Task: estimate the PET-OMAD-S (machine-learned potential) result for L12 Pt₃Sn (space group Pm3̄m) (under 6 GPa).
Answer: bulk modulus B 230 GPa

Task: estimate the DFT (PBE) result for rock-salt KBr (space group Fm-3m).
Answer: bulk modulus B 14 GPa
Measurements on it find a bulk modulus of 14.8 GPa (NaCl structure, 298 K, adiabatic).

Task: estimate the PET-MAD-S 1.6 (machine-learned potential) result for C15 LaMg2 (space group Fd-3m).
Answer: bulk modulus B 32 GPa

Q: What does PET-OMat-S (machine-learned potential) give for SnSi7C8 (space group Cm)?
A: The bulk modulus B is 192 GPa.

Q: What does SevenNet-0+D3(BJ) (machine-learned potential) give for Sc5AlN6 (space group C2/m)?
A: The bulk modulus B is 223 GPa.

Q: What does DFT (PBEsol) give for AgCuAl (space group F4̄3m)?
A: The bulk modulus B is 100 GPa.

Task: estimate the r2SCAN meta-GGA result for AuTaS₃ (space group Cmcm).
Answer: bulk modulus B 103 GPa

Task: estimate the PET-OMat-S (machine-learned potential) result for Pt₂NiZn (space group C2/m).
Answer: bulk modulus B 190 GPa